DFT results

compound, space group, case, theory, remark, result, expt.
tetragonal Bi2OS2(001) on cubic MnSe(100), -, -, r2SCAN+rVV10, -, ideal work of separation (W_sep) 0.844 J/m²; shortest film–substrate distance 2.68 Å; interfacial dipole energy -0.243 eV, -
melt-quenched amorphous (SiO2)0.718(B2O3)0.176(ZrO2)0.106, -, -, r2SCAN+rVV10, a learned potential made the glass, volumetric mass density 2.35 g/cc, -
melilite-type K2CoV2O7, -, -, r2SCAN+U, -, elastic stiffness constant C11 80.1 GPa; elastic stiffness constant C12 39.7 GPa; elastic stiffness constant C13 27.3 GPa; elastic stiffness constant C33 47.3 GPa; elastic stiffness constant C44 16.5 GPa; elastic stiffness constant C66 25.7 GPa, -
RbS2AtO8, "C2/m, no. 12", -, r2SCAN meta-GGA, -, distance to the convex hull 0.0 meV/atom; crystal density 3.77 g/cc; formation energy E_f calculated with spin–orbit coupling (SOC) -1.366 eV per atom, -
Ga4Al3P4As3, "Imm2, no. 44", -, r2SCAN meta-GGA, -, a 3.930 Å; lattice constant b 3.930 Å; c 38.81 Å, -
InAlSb2, "Pmm2, no. 25", -, DD-RSH-CAM, -, computed direct band gap 0.870 eV, -
BaPaMoO6, "P-31c, no. 163", -, HSE06 hybrid DFT, -, computed energy gap 1.63 eV, -
Bi4Mg(P2O7)4, "P1, no. 1", -, r2SCAN meta-GGA, -, oxygen 2p occupation number per atom 5.0; mean energy of the filled oxygen 2p states measured from the valence band edge -3.37 eV, -
Sc3MnGa3, "C2/m, no. 12", -, r2SCAN meta-GGA, -, Sc 3d projected DOS at the Fermi level (states/eV per Sc atom) 0.67; Mn 3d projected DOS at the Fermi level (states/eV per Mn atom) 0.38; Ga 4s projected DOS at the Fermi level (states/eV per Ga atom) 0.012; Ga 4p projected DOS at the Fermi level (states/eV per Ga atom) 0.24, -
Hf5Se4, I4/m, on the lattice of Hf5Te4, HSE06 hybrid DFT, -, computed energy gap 0.00 eV, -
Mg3Ge3Se4S2, "P-3m1, no. 164", -, HSE06+D3, -, formation energy from the elements -0.88 eV per atom, -
MgCu2, P63/mmc, -, r2SCAN meta-GGA, -, modulus of rigidity (G) 40 GPa; Young's modulus E 107 GPa, MgCu2 (Fd-3m): shear modulus 36 GPa (Voigt average from measured stiffnesses)
CaRh3ZnGa, "P-6m2, no. 187", -, r2SCAN meta-GGA, -, rhodium 4d occupation number per atom 8.6; DOS-weighted average of E − E_F over occupied Rh 4d states -2.04 eV; zinc 3d occupation number per atom 9.9; DOS-weighted average of E − E_F over occupied Zn 3d states -7.07 eV; gallium 4s occupation number per atom 1.3; DOS-weighted average of E − E_F over occupied Ga 4s states -6.85 eV, -
K2BaNp2S7, "I4/mmm, no. 139", -, r2SCAN+rVV10, -, average K Bader charge 0.85 e; average Ba Bader charge 1.57 e; average Np Bader charge 2.00 e; average S Bader charge -1.04 e, -
Sn2S3, P21/m, -, r2SCAN+rVV10, -, distance to the convex hull 72 meV/atom; cohesive energy (E_coh) 3.68 eV per atom; crystal density 4.58 g/cc; formation energy E_f calculated with spin–orbit coupling (SOC) -0.442 eV per atom, "Sn2S3 (Pnma): formation enthalpy -63 kcal/mol (298 K); Sn2S3 (ottemannite, Pnma): density 4.806 g/cm³ (calculated from X-ray cell)"
BaCuP, I41md, -, r2SCAN shifted to the HSE06 gap, -, "computed onset–gap separation (E_onset − E_gap) 0.07 eV; photon energy at which the direct absorption coefficient reaches 10 μm⁻¹ 1.83 eV; α_dir(589 nm) 27 per μm; ideal solar cell efficiency η (thickness L = 0.5 μm, direct absorption) 25.9 %", -